{"compound": "In2GeS", "space_group": "I-42d", "method": "HSE06 hybrid DFT", "formation enthalpy [eV per atom]": -0.29}
{"compound": "TiAl2", "space_group": "P63/mmc", "system": "Mn substituting for Ti, 1 in 12", "method": "HSE12s", "remark": "doubtful: the cells may be in different spin or electronic states, so their differences needn't come from the stated change", "density of electronic states g(E) within roughly 0.4 eV on either side of the Fermi level [states/eV per atom]": 0.225}
{"compound": "La6As2TeSe3", "space_group": "C2/m", "method": "HSE06 hybrid DFT", "calculated energy band gap [eV]": 0.00}
{"compound": "NpCl2F2", "space_group": "P-1", "method": "r²SCAN+rVV10", "calculated bandgap in the monolayer limit [eV]": 1.56, "calculated SOC-included band gap Eg of the monolayer [eV]": 1.35}
{"compound": "Zr4NiBi2", "space_group": "I4/mcm", "method": "MACE-MPA-0 (machine-learned potential)", "remark": "without LO-TO splitting", "top zone-centre optical mode [cm^-1]": 192}
{"compound": "AuAsO4", "space_group": "I-4", "method": "DFT (PBEsol)", "lowest zone-centre optic mode frequency (negative when imaginary) [cm^-1]": 167.8, "mean electronic dielectric constant ε∞": 5.138, "Tr(κL)/3 at 300 K [W/m-K]": 16.12, "κ_lat ⊥ c at 300 K [W/m-K]": 21.23, "lattice thermal conductivity κL along c at 300 K [W/m-K]": 5.883, "lattice thermal conductivity (κxx + κyy + κzz)/3 at 300 K with one isotope per element [W/m-K]": 16.12}
{"compound": "VP4O12", "space_group": "C2/m", "method": "r²SCAN+U", "vanadium 3d occupation number per atom": 2.9, "DOS-weighted average of E − E_VBM over occupied V 3d states [eV]": -3.55, "phosphorus 3p occupation number per atom": 1.1, "DOS-weighted average of E − E_VBM over occupied P 3p states [eV]": -6.13, "oxygen 2p occupation number per atom": 4.9, "DOS-weighted average of E − E_VBM over occupied O 2p states [eV]": -3.77}
{"compound": "Na2PaPo3", "space_group": "C2/m", "method": "r²SCAN+rVV10", "DOS effective mass md* of the conduction band [mₑ]": 15, "electron effective density of states (Nc) at 300 K [cm^-3]": 1.4e+21, "CB1–CB2 separation within the CBM spin channel [eV]": 0.00, "density of states effective mass of holes [mₑ]": 30, "effective density of states in the valence band at 300 K [cm^-3]": 4.1e+21, "energy separation to the next valence band of the same spin [eV]": 0.76}
{"compound": "LaAg2Zn", "space_group": "Fm-3m", "method": "r2SCAN meta-GGA", "imaginary dielectric function ε2 (interband only) at 3 eV": 8.5, "imaginary dielectric function ε2 (interband only) at 5 eV": 7.8}
{"compound": "GdIn2", "space_group": "P6/mmm", "method": "SCAN+rVV10", "net magnetic moment μ [μ_B/atom]": 2.45}
{"compound": "Pd2GeP2Se", "space_group": "P-1", "method": "r²SCAN+rVV10", "volume [A^3/atom]": 18.3}
{"compound": "Ba2Cu3ZnGe4", "space_group": "P-4m2", "method": "r2SCAN meta-GGA", "main component Vzz of the EFG tensor at Ba [×10²¹ V/m²]": 4.01, "asymmetry parameter η of the Ba EFG tensor": 0.58, "magnitude of the Ba quadrupole coupling constant [MHz]": 22.9, "highest zero-field quadrupole resonance frequency of the Ba nuclei [MHz]": 12.1, "main component Vzz of the EFG tensor at Zn [×10²¹ V/m²]": -1.12, "asymmetry parameter η of the Zn EFG tensor": 0.00}
{"compound": "Mg3MoO6", "space_group": "R3", "method": "r2SCAN meta-GGA", "root-mean-square displacement of magnesium along the c axis at 298 K [Å]": 0.079, "u_rms,⊥c(Mg, 298 K) [Å]": 0.073, "root-mean-square displacement of molybdenum along the c axis at 298 K [Å]": 0.057, "u_rms,⊥c(Mo, 298 K) [Å]": 0.059, "root-mean-square displacement of oxygen along the c axis at 298 K [Å]": 0.076, "u_rms,⊥c(O, 298 K) [Å]": 0.073}
{"compound": "diopside (CaMgSi2O6)", "space_group": "C2/c", "method": "r2SCAN meta-GGA", "aa component of the lattice thermal conductivity tensor at 300 K (BTE with r2SCAN force constants) [W/m-K]": 6.80, "BTE-calculated b-direction phonon thermal conductivity κph at 300 K in r2SCAN [W/m-K]": 6.01, "κL along c at 300 K (r2SCAN-BTE) [W/m-K]": 10.44, "thermal-conductivity-weighted median phonon mean free path at 300 K from r2SCAN BTE calculations [nm]": 23.2, "Tr(κL)/3 of the isotopically pure material at 300 K (BTE, r2SCAN functional) [W/m-K]": 7.90, "four-phonon contribution to the total scattering rate of heat-carrying phonons at 300 K (BTE, r2SCAN) [%]": 6.9, "expt.": "thermal conductivity 5.02 W/(m K) (diopside, polycrystal, 298 K), thermal conductivity 4.933 W/(m K) (diopside)"}
{"compound": "Mn4CoAuN2", "space_group": "P-6m2", "method": "r2SCAN meta-GGA", "volume [A^3/atom]": 11.8}
{"compound": "Cs5BiMo4O16", "space_group": "C2/c", "method": "r²SCAN+SOC", "magnitude of the valence-band spin splitting [meV]": 0.00, "valence-band spin-splitting coefficient α [eV Å]": 0.00, "spin splitting of the conduction band [meV]": 0.00, "k-linear conduction-band spin-splitting coefficient [eV Å]": 0.00}
{"compound": "MgPtGa", "space_group": "P63/mmc", "method": "WC+SOC", "density of electronic states g(E) within roughly 0.4 eV on either side of the Fermi level [states/eV per atom]": 0.315}
{"compound": "Ba2MgAs2", "space_group": "Cmc21", "system": "(100) face, terminated by Ba2MgAs2 over Ba2MgAs2, from the bulk band edges", "method": "r²SCAN+rVV10", "surface ionisation energy [eV]": 3.60}
{"compound": "Cd3HgSb4As4", "space_group": "R3m", "system": "+1.5% biaxial strain parallel to (0001)", "method": "AM05", "volume [A^3/atom]": 25.1}
{"compound": "HoScHg", "space_group": "Pnma", "method": "r2SCAN meta-GGA", "bulk modulus B [GPa]": 72}
{"compound": "Cu2ZnSiS2Te2", "space_group": "C2", "method": "HSE06 hybrid DFT", "lowest zone-centre optic mode frequency (negative when imaginary) [cm^-1]": 66.50}
{"compound": "melt-quenched amorphous Zr55Ta25Si20", "method": "r2SCAN meta-GGA", "remark": "a learned potential made the glass", "constant-volume specific heat (harmonic approximation, 100 K) [J/g·K]": 0.159, "constant-volume specific heat (harmonic approximation, 150 K) [J/g·K]": 0.196, "constant-volume specific heat (harmonic approximation, 200 K) [J/g·K]": 0.215, "constant-volume specific heat (harmonic approximation, 250 K) [J/g·K]": 0.225, "constant-volume specific heat (harmonic approximation, 300 K) [J/g·K]": 0.231, "constant-volume specific heat (harmonic approximation, 400 K) [J/g·K]": 0.238}
{"compound": "TlMgRuF6", "space_group": "Cm", "method": "r2SCAN meta-GGA", "main component Vzz of the EFG tensor at Mg [×10²¹ V/m²]": -1.13, "asymmetry parameter η of the Mg EFG tensor": 0.52, "magnitude of the Mg quadrupole coupling constant [MHz]": 5.45, "highest zero-field quadrupole resonance frequency of the Mg nuclei [MHz]": 1.56}
{"compound": "Ti5Ni3", "space_group": "P4/mmm", "system": "-2.4% biaxial strain parallel to (001)", "method": "SevenNet-0 (machine-learned potential)", "energy difference ΔE with respect to the unstrained lattice [meV/atom]": 6.071, "average in-plane stress (tensile positive) [GPa]": -2.627}